| Crystal | Symmetry | Case | Functional | Remark | Result |
|---|---|---|---|---|---|
| W3GaC2 | #194 | - | DFT-r2SCAN | - | mean density of states in a window of roughly ±0.4 eV centred on E_F 0.587 states/eV per atom |
| MoRu5 | Cmmm | - | vdW-DF2 | - | mean density of states in a window of roughly ±0.2 eV centred on E_F 1.299 states/eV per atom |
| Zr (zirconium) | #194 | - | DFT-r2SCAN | - | unscreened free-carrier plasma energy ħω_p 4.75 eV; smallest principal Drude plasma energy ħω_p 4.01 eV; lowest volume plasmon energy E_p 7.97 eV; plasmonic quality factor −ε_1/ε_2 at 633 nm 0.19; percentage of solar radiation absorbed by an opaque slab 36 %; luminous transmittance T_lum for a 10 nm thin film 23 % |
| BiZn6Al6Ir5O24 | P-3m1 | - | DFT-r2SCAN | - | heat of formation -1.84 eV per atom |
| Pu2TiF8 | C2/m | - | r²SCAN+U | - | energy above the ground-state hull 104 meV/atom; density ρ 6.81 g/cc |
| P63mc AlN(11-20) on Pmc21 AlInN2(010) [wurtzite (10-10)] | - | - | r²SCAN+rVV10 | - | separation work 1.86 J/m2; shortest interatomic distance across the interface 1.62 Å; interfacial dipole shift -0.158 eV |
| C12H12N4 | #14 | - | r²SCAN+rVV10 | - | energy above the ground-state hull 230 meV/atom; cohesive energy of the solid 4.97 eV per atom; density ρ 1.48 g/cc |
| Fm-3m Ni(100) on R-3m B6O(01-12) | - | - | r²SCAN+rVV10 | - | shortest interatomic distance across the interface 1.91 Å; interfacial dipole shift 0.05 eV |
| Li2AlRhO4 | #10 | - | DFT-HSE06 | - | calculated E_g 3.64 eV |
| Sr5Nb4O15 | #165 | Sr 3d XPS peak, reference: strontium, in space group 225 | DFT-r2SCAN | - | binding energy E_B (E_VBM = 0) 131.01 eV; core-electron binding energy shift (ΔCEBE) -3.19 eV; core-level shift in the initial-state approximation -4.84 eV; BE shift due to core-hole screening 1.66 eV |
| LaCu2AlS4 | I222 | - | DFT-r2SCAN | - | incompressibility K 54.6 GPa |
| GaAl3Sb3As | #25 | -0.75% biaxial strain parallel to (100) | DFT-PBEsol | - | minimum optical phonon frequency ω_min at the Γ point (imaginary modes negative) 55.56 cm^-1 |
| Co3S4 (cobalt(II,III) sulfide) | #227 | - | DFT-r2SCAN | - | maximum spin moment within an atomic sphere 2.00 Bohr magnetons |
| NbVRh | #74 | - | DFT-r2SCAN | - | N(E_F) 0.95 per eV per atom |
| ZrMoN2 | #149 | constrained to the TiMoN2 lattice | optB88-vdW | - | calculated E_g 0.00 eV |
| BaAgScS3 | #11 | - | HSE06 + SOC | - | intrinsic Seebeck coefficient at 900 K with DOS scattering -662 μV K⁻¹ |
| La3CuAg2 | #65 | - | DFT-r2SCAN | - | imaginary part of the dielectric constant due to interband transitions at 3 eV 7.5; imaginary part of the dielectric constant due to interband transitions at 5 eV 5.6 |
| Zn on top of ZnO(000-1) | - | - | r²SCAN with HSE06 band edges | this method failed its lab check | E_c − E_F at the interface 0.04 eV; E_F − E_v at the interface 2.46 eV |
| KAgTe | P63/mmc | at 300 K | r²SCAN+rVV10 | - | a-axis lattice thermal conductivity 1.7 W/m·K; phonon thermal conductivity along b 1.7 W/m·K; lattice thermal conductivity κ_l in the c direction 0.73 W/m·K |
| MgNiPtGa | #119 | - | DFT-r2SCAN | - | R(450 nm) 50 %; R(550 nm) 51 %; R(633 nm) 59 %; R(650 nm) 60 % |
| Zr2Te3 | #11 | - | r²SCAN+rVV10 | - | R(450 nm) 38 %; R(550 nm) 34 %; R(633 nm) 34 %; R(650 nm) 35 % |
| Ba3Sr2Ca8 | #12 | - | DFT-r2SCAN | - | magnetic moment 0.00 μB per atom |
| ZrSi3C4 | Amm2 | - | DFT-r2SCAN | - | heat of formation -0.12 eV per atom |
| Ni5Ge3 | #193 | Si_Ge defect, 1-in-12 replacement | DFT-HSE06 | - | ΔE_sub -0.65 eV |
| PbV6O11 | #9 | - | DFT-HSE06 | - | calculated E_g 1.63 eV |
| Sr4Pd5P5(010) surface | #63 | Pd termination above P | DFT-r2SCAN | - | half the trace of the surface stress tensor (tensile positive) 0.3 N/m |
| Tb3SbO7 | #63 | - | DFT-r2SCAN | - | elastic modulus c44 108 GPa; elastic modulus c55 100 GPa; elastic modulus c66 88.7 GPa |
| LuPtIn | P-62m | - | DFT-r2SCAN | - | heat of formation -1.09 eV per atom |
| RaBa12O6(O2)7 | #139 | - | DFT-r2SCAN | - | density ρ 5.96 g/cc; energy relative to competing phases 10 meV/atom; cohesive energy of the solid 4.82 eV per atom |
| Zr2VFe3 | R-3m | at 4 GPa | DFT-r2SCAN | doubtful | (V − V_0)/V_0 -3.106 % |
| amorphous Ta0.6Nb0.4O2.5 on 4H-SiC | - | - | r²SCAN with hybrid band edges | a learned potential made the glass | E_v(4H-SiC) - E_v(Ta0.6Nb0.4O2.5) 2.084 eV |
| CaCo2Si3 | #63 | - | DFT-r2SCAN | - | unscreened free-carrier plasma energy ħω_p 3.37 eV; smallest principal Drude plasma energy ħω_p 3.13 eV; lowest volume plasmon energy E_p 17.96 eV; percentage of solar radiation absorbed by an opaque slab 48 %; luminous transmittance T_lum for a 10 nm thin film 30 %; width of the hyperbolic region 0.00 eV |